Calculated properties

compound; symmetry; method; result
NO₃Ti₃; Pm-3m, no. 221; r²SCAN; cell volume (7 atoms) 69.51 Å³
Zn3TeSe2; Imm2; r²SCAN; cell volume (Z = 2) 295.0 Å³